Computed values

When non-crystalline Si₀.₇Y₀.₃O₁.₁₁N₀.₅ is calculated with r2SCAN+rVV10 (remark: a learned potential made the glass; this method failed its lab check; its conductivities tend to be low), the Allen-Feldman thermal conductivity (100 K) is 0.401 W/(m K), the Allen-Feldman thermal conductivity (150 K) is 0.565 W/(m K), the Allen-Feldman thermal conductivity (200 K) is 0.682 W/(m K), the Allen-Feldman thermal conductivity (250 K) is 0.767 W/(m K), the Allen-Feldman thermal conductivity (400 K) is 0.919 W/(m K) and the Allen-Feldman thermal conductivity (500 K) is 0.973 W/(m K).